Calculated properties

With r²SCAN+rVV10, we obtain for CuGaF6 (copper gallium fluoride) (C2/m) a cell volume V (Z = 2) of 180.0 Å³.

With r2SCAN, we obtain for Sr2AuSi3 (P6/mmm) a cell volume V (Z = 2) of 283.0 Å³.